1T-palladium ditelluride, dilute limit of Ca doping / r²SCAN+rVV10 (remark: it replaces Te; with a chemical potential of -0.3 eV for the replaced atom) / E_sol relative to the pure solute element: -2.11 eV
AuF2 (gold(II) fluoride) (space group Cmce, no. 64) / r²SCAN+rVV10 / elastic constant C44: 13.6 GPa / elastic constant C55: 31.0 GPa / elastic constant C66: 8.8 GPa
YMgPd6 (space group P4/mmm, no. 123) / r²SCAN / bulk modulus B: 138 GPa
orthorhombic silicon(IV) selenide / r²SCAN+rVV10 / Si-projected mean phonon frequency: 369 1/cm / Se-projected mean phonon frequency: 141 1/cm
In5GaAs2Sb4 (space group P3m1, no. 156) / SG4 / lowest q = 0 optical phonon frequency ν_opt (minus sign if imaginary): 24.31 1/cm
Sr4RhO6 (space group R-3c, no. 167) / r²SCAN / elastic constant C11: 163 GPa / elastic constant C12: 73.1 GPa / elastic constant C13: 64.3 GPa / elastic constant C33: 220 GPa / elastic constant C44: 60.6 GPa / elastic constant C14: 4.3 GPa
Sr3Pd2Sb4 (space group C2/m), (001) surface, ending in Sb over Sr / r²SCAN+rVV10 / change in distance of the outermost Sb atoms from the slab midplane on relaxation: 0.03 Å
ZnWO3F2 (space group Cmcm), O on F's site / r²SCAN with HSE06 band edges / trap level Et − Ev (+1/0): 0.96 eV / trap depth Ec − Et (+1/0): 4.08 eV / trap level Et − Ev (0/-1): 1.90 eV / trap depth Ec − Et (0/-1): 3.14 eV
C15H11ClLiN3O4 (space group P-1) / r²SCAN+rVV10 / C 2p PDOS per atom integrated over occupied states: 2.8 / occupied C 2p band centre relative to the VBM: -4.89 eV / O 2p PDOS per atom integrated over occupied states: 4.7 / occupied O 2p band centre relative to the VBM: -3.63 eV / N 2p PDOS per atom integrated over occupied states: 3.6 / occupied N 2p band centre relative to the VBM: -3.51 eV
Mg3VO4 (space group P2/c, no. 13), at 600 K / r²SCAN+U / cutoff frequency for 50% of the phonon heat transport: 142 1/cm / cutoff frequency for 90% of the phonon heat transport: 325 1/cm
MnCN2 (space group R-3m) / HSE / calculated smallest valence-to-conduction band separation at the same k-point: 3.83 eV
RbKCdO2 (space group I4mm, no. 107) / mBEEF / volume: 24.0 Å³/atom
Ba4HfO6 (space group R-3c, no. 167) / r²SCAN / mh* (ab plane): 3.1 mₑ / mh* along c: 0.77 mₑ
Cs2Co2PaO6 (space group P21/m, no. 11) / r²SCAN+U / effective hole mass parallel to b: 1.5 mₑ
Sr3CuRhO6 (space group C2/c, no. 15) / r²SCAN / elastic constant C46: -5.0 GPa
MgO (magnesium monoxide), C diffusing interstitially, rock-salt, q = +4 / RPA+ on HSE06's orbitals (remark: this method missed its lab check) / migration energy for three-dimensional diffusion: 2.67 eV
In2BiAs (space group I-42d, no. 122) / r²SCAN+rVV10 / dω_max/dP: 7.1 cm-1/GPa / mode Grüneisen parameter of the highest-frequency phonon: 1.60 / lowest mode Grüneisen constant from 50 cm-1 upwards: -1.1 / bulk modulus: 48 GPa
In2Sb4Se4Te5 (space group Cm, no. 8), freestanding sheet, 2 layers / MGGAC (remark: doubtful) / surface electron affinity χ: 4.87 eV
Al8SbAs7 (space group F-43m), Sb 3d5/2 core level / HSE / binding energy EB (E_VBM = 0): 524.05 eV
IrSi2 (space group Fm-3m) / vdW-DF2 / average DOS within approximately ±0.2 eV of the Fermi level: 0.392 states/eV per atom / Fermi velocity averaged over the Fermi surface: 7.431 10⁵ m/s / VRH shear modulus G: 18.69 GPa / aggregate Young's modulus Y (VRH): 53.61 GPa / second-order elastic constant C11: 155.5 GPa / second-order elastic constant C12: 125.0 GPa
Ba4Sn3O10 (space group I4/mmm, no. 139) / r²SCAN / Ba 5p PDOS per atom integrated over occupied states: 5.9 / occupied Ba 5p band centre relative to the VBM: -10.35 eV / Sn 5s PDOS per atom integrated over occupied states: 0.6 / occupied Sn 5s band centre relative to the VBM: -6.45 eV / Sn 5p PDOS per atom integrated over occupied states: 0.9 / occupied Sn 5p band centre relative to the VBM: -3.70 eV
Nb3VMo4 (space group Pmmm, no. 47) / r²SCAN / density of electronic states at εF: 0.58 per eV per atom
Sr4Ag (space group Fdd2, no. 43) / r²SCAN / elastic constant C11: 28.6 GPa / elastic constant C12: 9.1 GPa / elastic constant C13: 8.7 GPa / elastic constant C22: 25.4 GPa / elastic constant C23: 10.1 GPa / elastic constant C33: 23.1 GPa
NiRhTeO6 (space group P42nm) / r²SCAN+U (remark: without LO-TO splitting) / ω_max(Γ): 735 1/cm